* AuHf2O6Sc (Pmm2): rSCAN computed minimum direct band gap 2.336 eV
* zincblende BeSe, -1.5% uniaxial strain along [111]: HSE06@PBE computed minimum direct band gap 5.377 eV [measured: unstrained BeSe (zincblende, F-43m): smallest direct gap 5.5 eV (direct gap at zone centre)]
* YScAlN3 (P3m1): GW (G0W0 from PBE) computed minimum direct band gap 2.296 eV
* rocksalt BaS, +0.75% biaxial strain in the (111) plane: PBEsol computed minimum direct band gap 2.134 eV [measured: unstrained BaS (NaCl type, Fm-3m): smallest direct gap 3.94 eV (single crystal, 2 K, direct gap at X point)]